Computed values

When C₁₄H₆BiClN₂O₄ in P1̄, no. 2 is calculated with r²SCAN+rVV10 shifted to the HSE06 gap, the refractive index at 589 nm at 17° to the c axis is 1.72, the RI at 589 nm (vibration direction 43° from a) is 2.16 and the refractive index at 589 nm nearly normal to the ac plane is 2.39.

When CrYSeO₆ in P3̄1c, no. 163 is calculated with r²SCAN+U shifted to the HSE06 gap, the refractive index at 589 nm (E ⊥ c) is 2.06 and the RI at 589 nm (along c) is 1.95.

We ran r²SCAN+rVV10 shifted to the HSE06 gap on C₁₁H₇ClO₃ in P1̄, no. 2 and found that its RI at 589 nm (vibration direction 31° from a) is 1.52, its principal refractive index at 589 nm (36° from b) is 1.98 and its refractive index at 589 nm at 30° to the c axis is 2.09.

When SnErKCl₆ in P312, no. 149 is calculated with r²SCAN+rVV10 shifted to the HSE06 gap, the refractive index at 589 nm (E ⊥ c) is 1.88 and the RI at 589 nm (along c) is 1.81.